Calculated properties

Within r²SCAN+rVV10, Cs2Rb2HgSb2 (space group R-3m) is found to have a unit-cell volume (hexagonal axes) of 1058 Å³ and a number of formula units Z of 3.